Computed values

Compound	Symmetry	Method	Remark	Result
intermetallic Li2RhIn	F-43m	PBEsol	-	volume of the unit cell (16 atoms) 241.5 Å³
Cu2HfP2 (copper hafnium phosphide)	P-3m1	PBEsol	-	volume of the unit cell 74.24 Å³; number of formula units Z 1
beta-Ga2O3	C2/m	MACE-MPA-0+D3(BJ) (machine-learned potential)	-	volume of the unit cell 214.4 Å³; number of formula units Z 4
AuInO3 (gold indium oxide)	C2/c	PBE	-	volume of the unit cell (20 atoms) 285.5 Å³
La4PdO8 (lanthanum palladium oxide)	Cmmm	PBEsol	-	volume of the unit cell (26 atoms) 362.3 Å³
BaZnSnSe4 (barium zinc tin selenide)	I-4	r2SCAN	-	volume of the unit cell 440.6 Å³; number of atoms in the cell 14
Cr2Sn2S5 (chromium tin sulfide)	P2/c	HSE06+D3	-	volume of the unit cell (18 atoms) 362.9 Å³
Ag8Cu8Zn7HfSn8Se32	P1	r2SCAN+rVV10	-	volume of the unit cell (Z = 1) 1571 Å³; volume per atom 24.55 Å³
TiNiSi-type DyPdAl	-	r2SCAN	-	volume of the unit cell (Z = 4) 235.3 Å³
Mn3IrN (manganese iridium nitride)	Pm-3m	PET-OMat-S (machine-learned potential)	not the ground state	volume of the unit cell 57.35 Å³; number of formula units Z 1
V3IrN (vanadium iridium nitride)	R-3c	r2SCAN	-	volume of the unit cell (hexagonal axes) 355.2 Å³; number of atoms in the cell 30
B19′ NiTi	-	PET-OMat-S (machine-learned potential)	-	volume of the unit cell (4 atoms) 54.91 Å³
Li2AuGa	F-43m	PBEsol	-	volume of the unit cell 235.2 Å³; number of formula units Z 4
stannous telluride	P63/mmc	r2SCAN	-	volume of the unit cell 162.1 Å³; number of formula units Z 2; volume per atom 40.52 Å³
Ag2WSe4	I-42m	vdW-DF-cx	-	volume of the unit cell (Z = 2) 362.5 Å³
Zr3N2 (zirconium nitride)	R-3m	AM05	-	volume of the unit cell (hexagonal axes, Z = 3) 212.7 Å³
Ti6Fe4AlIn	I4/mmm	PBEsol	-	volume of the unit cell 338.2 Å³; number of atoms in the cell 24; volume per atom 14.09 Å³
bismuth orthoniobate	Cmcm	r2SCAN	-	volume of the unit cell 322.3 Å³; number of atoms in the cell 24
Sc2AlBP4	Pm	PET-OMAD-S (machine-learned potential)	-	volume of the unit cell 151.4 Å³; number of atoms in the cell 8
iron thiophosphate	C2/m	revTPSS	it relaxed far from the starting structure	volume of the unit cell 488.2 Å³; number of atoms in the cell 20
Hf2TaB6 (hafnium tantalum boride)	P6/mmm	HSE06	-	volume of the unit cell 85.51 Å³; number of atoms in the cell 9; volume per atom 9.501 Å³
B3AlSb3As	Pmm2	SCAN+rVV10	-	volume of the unit cell (8 atoms) 154.6 Å³
In2AlGaP2Sb2	Pm	PBEsol	-	volume of the unit cell 214.6 Å³; number of formula units Z 1
Sn3C2Ge	Cm	PET-MAD-S 1.6 (machine-learned potential)	-	volume of the unit cell 233.5 Å³; number of formula units Z 2